DFT results

r2SCAN+rVV10 gives the AlK6Na3Sb4(10-10) surface (space group P63/mmc) (outermost layer 2 Sb, subsurface 2 K) a surface energy per unit area of 0.58 J/m².